Sn3Pb5 in P-43m was studied in DFT (PBEsol), where its unit cell volume equals 310.9 Å³, its number of formula units Z equals 1 and its volume per atom equals 38.86 Å³.
Mg₆AgIn₃ intermetallic in P2₁/m, monoclinic was studied in r²SCAN+rVV10, where its unit cell volume (20 atoms) equals 427.8 Å³.
Mg2Y3Ag in P4/mmm was studied in optB88-vdW, where its unit cell volume (Z = 1) equals 153.7 Å³.
Within r2SCAN meta-GGA, Ag₂CuAsS₄ in I4̄, tetragonal is found to have a unit cell volume (Z = 2) of 335.6 Å³ and a volume per atom of 20.98 Å³.
Within WC, CdCN₂ (cadmium cyanamide) in I4̄2d, tetragonal is found to have a unit cell volume of 536.0 Å³, a number of atoms in the cell of 32 and a volume per atom of 16.75 Å³.
Pd₂Cu₅Be₅ intermetallic in P4/nmm, tetragonal was studied in r2SCAN meta-GGA, where its unit cell volume (24 atoms) equals 251.5 Å³.
Within r²SCAN+rVV10, MgSnSiO₅ in Pnnm, orthorhombic is found to have a unit cell volume of 409.3 Å³ and a number of atoms in the cell of 32.
Within SOGGA, Ti4Pd3Pt in Fmm2 is found to have a unit cell volume (Z = 4) of 478.6 Å³.
Within r2SCAN meta-GGA, Ba₂NF in R3̄m, rhombohedral is found to have a unit cell volume (hexagonal axes, Z = 3) of 280.9 Å³.
Be₂ZnCd₂SSe₄ in Cm, monoclinic was studied in r2SCAN meta-GGA, where its unit cell volume equals 437.7 Å³ and its number of atoms in the cell equals 20.
TiV₃ intermetallic in Cmcm, orthorhombic was studied in r2SCAN meta-GGA, where its unit cell volume equals 227.7 Å³ and its number of formula units Z equals 4.
ZrGeTe in P4/nmm, tetragonal was studied in r²SCAN+rVV10, where its unit cell volume equals 135.8 Å³, its number of formula units Z equals 2 and its volume per atom equals 22.63 Å³.
Within AM05, calcite-type AlBO3 in R-3c is found to have a unit cell volume (hexagonal axes, Z = 6) of 239.2 Å³ and a volume per atom of 7.972 Å³.
ordered SrTe₀.₁S₀.₁Se₀.₈ in Cmmm, orthorhombic was studied in DFT (PBEsol), where its unit cell volume (40 atoms) equals 1208 Å³.
Within DFT (PBEsol), L10 NiFe in P4/mmm, tetragonal is found to have a unit cell volume (2 atoms) of 21.53 Å³.
titanium platinum boride (Ti₆Pt₂B) in P6̄2m, hexagonal was studied in DFT (PBE), where its unit cell volume equals 139.5 Å³ and its number of formula units Z equals 1.
Within PBE+D3(BJ), Sb₈Se₃S in P3m1, trigonal is found to have a unit cell volume of 322.5 Å³, a number of formula units Z of 1 and a volume per atom of 26.88 Å³.
Within r²SCAN+rVV10, Te₂Cl (ditellurium chloride) in Cm, monoclinic is found to have a unit cell volume of 376.7 Å³, a number of atoms in the cell of 12 and a volume per atom of 31.39 Å³.
Within r2SCAN meta-GGA, bismuth hafnium zirconium oxide (BiHf₈Zr₇O₃₂) in P1, triclinic is found to have a unit cell volume of 1134 Å³ and a number of atoms in the cell of 96.
Within rVV10, copper gallium antimonide (CuGaSb) in I4mm, tetragonal is found to have a unit cell volume of 122.9 Å³ and a number of atoms in the cell of 6.
Within r²SCAN+rVV10, thallium copper iron sulfide (TlCuFe₂S₄) in P4₁22, tetragonal is found to have a unit cell volume of 730.6 Å³, a number of atoms in the cell of 32 and a volume per atom of 22.83 Å³.
tantalum nickel silicide (TaNi₃Si₅) in Imm2, orthorhombic was studied in GFN1-xTB (tight binding) (remark: doubtful: it relaxed to a cell whose proportions differ from the given one's by over 8%), where its unit cell volume equals 275.2 Å³ and its number of formula units Z equals 2.
Within PET-OMat-S (machine-learned potential), HfTa5Si4 in P4/m is found to have a unit cell volume (10 atoms) of 161.6 Å³.
HfTa₂SiC₄ in R3m, rhombohedral was studied in DFT (PBEsol), where its unit cell volume (hexagonal axes, 24 atoms) equals 256.0 Å³.
Within r2SCAN meta-GGA, barium hafnium titanium oxide (Ba₂HfTiO₆) in P4mm, tetragonal is found to have a unit cell volume of 138.0 Å³ and a number of formula units Z of 1.
calcium osmium silicide (CaOs₂Si₂) in I4/mmm, tetragonal was studied in DFT (PBE), where its unit cell volume (Z = 2) equals 172.0 Å³ and its volume per atom equals 17.20 Å³.
rubidium tantalum oxide (Rb₂Ta₄O₁₁) in R3̄c, rhombohedral was studied in r²SCANh, where its unit cell volume (hexagonal axes, 102 atoms) equals 1282 Å³ and its volume per atom equals 12.57 Å³.
alpha-quartz germanium dioxide was studied in DFT (PBE), where its unit cell volume equals 129.4 Å³ and its number of atoms in the cell equals 9.
anti-Ruddlesden–Popper Ca4As2O in I4/mmm was studied in DFT (PBEsol), where its unit cell volume equals 310.6 Å³, its number of formula units Z equals 2 and its volume per atom equals 22.18 Å³.
B₄NP₂As in Amm2, orthorhombic was studied in r2SCAN meta-GGA, where its unit cell volume (Z = 2) equals 172.0 Å³ and its volume per atom equals 10.75 Å³.
WMo3S8 in Cm was studied in PBE+D3(BJ), where its unit cell volume (24 atoms) equals 413.2 Å³ and its volume per atom equals 17.22 Å³.
WTeO₃Se₃ in Cmm2, orthorhombic was studied in PET-OMAD-S (machine-learned potential), where its unit cell volume equals 424.4 Å³ and its number of atoms in the cell equals 16.